{"formula": "a-SnO₂–ZnO–In₂O₃ (45.9 mol% SnO₂, 36.5 mol% ZnO, 17.6 mol% In₂O₃)", "xc": "r2SCAN with HSE06's shift", "remark": "a learned potential made the glass", "n(633 nm)": 2.113}
{"formula": "CaAu₉Al₂", "sg": "I4₁/amd", "xc": "DFT (r2SCAN)", "DOS at the Fermi level [per eV per atom]": 0.32}